Q: What does DFT-r2SCAN give for Au2Ga2Bi in I4/mmm, No. 139?
A: The R(450 nm) is 70 %, the R(550 nm) is 72 %, the R(633 nm) is 71 % and the R(650 nm) is 72 %.

Task: estimate the r²SCAN+rVV10 result for La2PI2 in P-3m1, No. 164.
Answer: ε_1 at 633 nm 3.2 and dielectric loss factor ε″ at 633 nm wavelength 3.2

Task: estimate the DFT-PBEsol result for LuMoN3 in Cmcm, No. 63.
Answer: wavenumber of the lowest-lying optical phonon at the Brillouin zone centre (negative if imaginary) 84.06 cm-1

Q: What does DFT-r2SCAN give for Co2Pd in P-3m1, No. 164?
A: The on-site magnetic moment m_Co is 2.03 μB and the on-site magnetic moment m_Pd is 0.26 μB.

Task: estimate the DFT-r2SCAN result for Ce2SbO2 in I4/mmm, No. 139.
Answer: formation energy per atom -2.9 eV per atom

Q: What does DFT-HSE06 give for CsAgI2 in Cmc21, No. 36?
A: The computed E_g^dir is 3.54 eV.

Task: estimate the DFT-r2SCAN result for the (110) surface of BaPdAs2 in Cmcm (ending in Ba over As).
Answer: shift of the outer Ba atoms toward the vacuum, relative to the slab midplane -0.17 angstrom

Task: estimate the r²SCAN with HSE06 band edges result for F replacing O in monoclinic yttrium niobate (Wyckoff site 8f, x = 0.16, y = 0.29, z = 0.66, optimal growth conditions for forming this defect) (remark: further charges may be stable).
Answer: formation energy (charge +1, Fermi level at VBM) -3.11 eV, formation energy (charge 0, Fermi level at VBM) 0.96 eV and formation energy (charge -1, Fermi level at VBM) 5.54 eV

Task: estimate the r²SCAN-L result for MoAuAl in I4mm, No. 107 (fixed NbAuAl cell).
Answer: average DOS within approximately ±0.2 eV of the Fermi level 0.943 states/eV per atom and mean Fermi velocity ⟨v_F⟩ 2.884 10⁵ m/s

Task: estimate the DFT-r2SCAN result for heideite (FeTi2S4).
Answer: C44 42.4 GPa, C55 38.4 GPa, C66 64.1 GPa, C15 0.2 GPa, C25 1.9 GPa and C35 1.8 GPa

Q: What does DFT-r2SCAN give for Ti2PtSi2 in C2/m, No. 12?
A: The absorptive part of the interband relative permittivity at 0.5 eV is 55, the absorptive part of the interband relative permittivity at 0.75 eV is 43, the absorptive part of the interband relative permittivity at 1 eV is 36, the absorptive part of the interband relative permittivity at 1.25 eV is 35, the absorptive part of the interband relative permittivity at 1.5 eV is 24 and the absorptive part of the interband relative permittivity at 2 eV is 21.

Task: estimate the r²SCAN+rVV10 result for amorphous Al38La38Zr24 oxide (remark: a learned potential made the glass).
Answer: mass density (ρ) 5.110 g cm⁻³, Young's modulus 110.764 GPa, mean number of nearest neighbours around a cation 5.885, avg. bond length 2.211 angstrom and energy of formation -3.552 eV per atom

Task: estimate the r²SCAN with HSE06 band edges result for Cl on O's site in β-K2CO3 in C2/c (site 8f at 0.17 0.4 0.69, in the growth that favours it most).
Answer: formation energy (charge +1, Fermi level at VBM) 0.44 eV, formation energy (charge 0, Fermi level at VBM) 3.15 eV and formation energy (charge -1, Fermi level at VBM) 6.66 eV

Q: What does DFT-r2SCAN give for TaPd2Zn in P4/mmm, No. 123?
A: The absorptive part of the interband relative permittivity at 3 eV is 10 and the absorptive part of the interband relative permittivity at 5 eV is 9.9.

Q: What does DFT-HSE06 give for Ca2Au2AsP in P3m1 (remark: doubtful)?
A: The C44 is 26.53 GPa, the ν (Hill average) is 0.285, the speed of sound (longitudinal, polycrystalline) is 3.988 km/s, the aggregate shear-wave velocity V_S is 2.188 km/s and the Debye temperature (elastic) is 260.3 K.

Q: What does DFT-r2SCAN give for Zr6FeNi in Amm2?
A: The V/N is 20 Å³ per atom.